First-principles data

Within PBEsol+DMFT, orthorhombic TaCoTe$_{5}$ [Cmcm] is found to have a Sommerfeld constant of 9.317 mJ/(mol K²).
Within PBEsol+DMFT, L12 TiPt$_{3}$ is found to have a Sommerfeld constant of 2.992 mJ/(mol K²).
Within PBEsol+DMFT, tetragonal Pt$_{4}$CoAl$_{5}$ [P4/mmm] is found to have a Sommerfeld constant of 13.50 mJ/(mol K²).
Within PBEsol+DMFT, tetragonal Ca$_{2}$RhN$_{2}$ [I4/mmm] is found to have a Sommerfeld constant of 10.205 mJ/(mol K²).
orthorhombic Fe$_{6}$In$_{2}$SnPb$_{3}$ [Imm2] (at 6 GPa) was studied in PBEsol+DMFT (remark: not the ground state), where its Sommerfeld constant equals 431.9 mJ/(mol K²).
Within PBEsol+DMFT, rhombohedral MoGeO$_{2}$ [R$\bar{3}$m] (-3% [11$\bar{2}$0] uniaxial strain, lateral dimensions fixed) is found to have a Sommerfeld constant of 3.136 mJ/(mol K²).
The (100) surface of VNi8 [I4/mmm] (11.1 Å film) was studied in PBEsol+DMFT, where its Sommerfeld constant equals 69.597 mJ/(mol K²).
Sc3Ru2Co [P4/mmm] was studied in PBEsol+DMFT, where its Sommerfeld constant equals 9.594 mJ/(mol K²).
A (010)-oriented surface of orthorhombic CrRu$_{2}$ [Pnma] (4.0 Å thin film) was studied in PBEsol+DMFT, where its Sommerfeld constant equals 24.369 mJ/(mol K²).
Ni5AsTe2 [Fmmm] was studied in PBEsol+DMFT, where its Sommerfeld constant equals 16.208 mJ/(mol K²).
hexagonal ZrFeSb [P6$_{3}$mc] was studied in PBEsol+DMFT, where its Sommerfeld constant equals 21.213 mJ/(mol K²).
orthorhombic Ni$_{3}$Co$_{3}$Ga$_{2}$ [Pmmm] was studied in PBEsol+DMFT, where its Sommerfeld constant equals 90.96 mJ/(mol K²).
Within PBEsol+DMFT, rhombohedral Co$_{2}$NiCu$_{2}$ [R$\bar{3}$m] is found to have a Sommerfeld constant of 74.45 mJ/(mol K²).
Within PBEsol+DMFT, tetragonal Ti$_{5}$Co [P4/mmm] is found to have a Sommerfeld constant of 23.628 mJ/(mol K²).
trigonal TiAgAl$_{3}$ [P3m1] (at 15 GPa) was studied in PBEsol+DMFT, where its Sommerfeld constant equals 7.710 mJ/(mol K²).
A (101)-oriented surface of tetragonal Co$_{4}$Zn [I4/m] (8.9 Å thin film) was studied in PBEsol+DMFT, where its Sommerfeld constant equals 98.25 mJ/(mol K²).